MACE-MPA-0 (machine-learned potential) predicts that ordered Mg0.5Zn0.5Te [P3m1] has a unit cell volume (8 atoms) of 257.8 Å³ and a volume per atom of 32.22 Å³.
PBEsol+D3 gives SnZnS2 [P3m1] a unit cell volume of 178.3 Å³ and a number of atoms in the cell of 8.
r²SCAN gives stannite Cu2CdSnS4 a unit cell volume (Z = 2) of 339.0 Å³ and a volume per atom of 21.19 Å³.
r²SCAN predicts that GaAl5N6 [P31m] has a conventional cell volume of 126.7 Å³, a number of formula units Z of 1 and a volume per atom of 10.56 Å³.
r²SCAN gives NaNb2O4 [F-43m] a unit-cell volume of 693.8 Å³, a number of formula units Z of 8 and a volume per atom of 12.39 Å³.
MACE-MPA-0 (machine-learned potential) predicts that RhCuAl [Pmmm] has a volume of the unit cell (9 atoms) of 145.5 Å³.
r2SCAN+rVV10 gives RbLiTlI3 [P21/m] a unit cell volume (Z = 2) of 487.7 Å³ and a volume per atom of 40.64 Å³.
r2SCAN+rVV10 gives Sr5Se4S [I4/mmm] a cell volume V of 595.4 Å³ and a number of formula units Z of 2.
SevenNet-l3i5 (machine-learned potential) predicts that V2MoWPd8 [I4/mmm] has a volume of the conventional unit cell of 359.7 Å³, a number of atoms in the cell of 24 and a volume per atom of 14.99 Å³.
r²SCAN predicts that Zn2PdV2O8 [P-1] has a conventional cell volume (Z = 1) of 162.4 Å³ and a volume per atom of 12.49 Å³.
GAM gives TiSi3NbC5 [P3m1] a unit cell volume of 115.9 Å³ and a number of formula units Z of 1.
r2SCAN+U gives MnFeF5 [Cc] a cell volume (28 atoms) of 334.0 Å³.
r2SCAN+rVV10 gives LiGdHg22Cd8S32 [P1] a cell volume V of 1626 Å³ and a number of formula units Z of 1.
r²SCAN gives Pd6CuAuIn2 [P-1] a volume of the conventional unit cell (20 atoms) of 315.3 Å³.
PBE0 gives Mg5BeNiO8 [Immm] a cell volume (Z = 2) of 273.5 Å³.
PBEsol predicts that La4BiS7 [P-4m2] has a volume of the conventional unit cell of 276.9 Å³ and a number of atoms in the cell of 12.